Simulation summary

ordered Mg₀.₅Zn₀.₅Y (Fm3̄m) by MS0 -> conventional cell volume (16 atoms) 398.5 Å³